We ran r2SCAN meta-GGA on Sc2Pt3Cu2 [C2/m] and found that its ε″ (interband, 3 eV) is 11 and its ε″ (interband, 5 eV) is 11.
When a hydrogen interstitial defect in lithium scandate [I41/amd] is calculated with HSE06 hybrid DFT, the (-1/+1) CTL above the VBM is 4.42 eV and the (-1/+1) CTL below the CBM is 1.33 eV.
We ran r2SCAN meta-GGA on BaPt3Ge3 [Pm-3n] and found that its nearest-neighbour bond length d(Pt–Ge) is 2.43 angstrom and its nearest-neighbour bond length d(Ba–Pt) is 3.84 angstrom.
When ZnAl2SiO6 [C2/c] is calculated with r2SCAN meta-GGA, the average atomic basin volume of zinc from Bader analysis is 12.3 Å³, the average atomic basin volume of aluminum from Bader analysis is 3.6 Å³, the average atomic basin volume of silicon from Bader analysis is 2.8 Å³ and the average atomic basin volume of oxygen from Bader analysis is 19.2 Å³.
When Sr2Bi2O7 [Imma] (-1% biaxial strain in the (010) plane) is calculated with r2SCAN meta-GGA, the atomic volume is 15.0 Å3/atom.
We ran r2SCAN meta-GGA on Sr2Ag4Ga3Al [P-4m2] and found that its D(EF) is 0.44 per eV per atom.
We ran r2SCAN meta-GGA on Cu3Au8Al2 [C2/m] and found that its theoretical band gap is 0.00 eV.
When Si2ON2 [Cmc21] is calculated with HSE06 hybrid DFT, the theoretical band gap is 6.60 eV.
We ran r2SCAN meta-GGA on Lu2GeSe [R-3m] and found that its atomic volume is 23.3 Å3/atom.
When Sc4Sb2O [I4/mmm] is calculated with r2SCAN meta-GGA, the elastic shear modulus is 43.0 GPa, the modulus of elasticity is 111 GPa, the Poisson ratio is 0.29, the crystal density is 5.21 g/cm^3, the bulk modulus under hydrostatic loading is 84.8 GPa and the universal elastic anisotropy index is 1.1.
We ran r2SCAN meta-GGA on NaO2Cl [Cmcm] and found that its E_f is -0.68 eV/atom. Experimentally, NaO2Cl (C2/c) has a formation enthalpy of -303.7 kJ/mol (single crystal).
When a (10-10)-oriented SrSiV2O8 surface [P-3] (13.8 Å film) is calculated with rVV10 (remark: doubtful: it includes the strain energy of another functional's geometry), the specific surface energy is 1.01 J m⁻².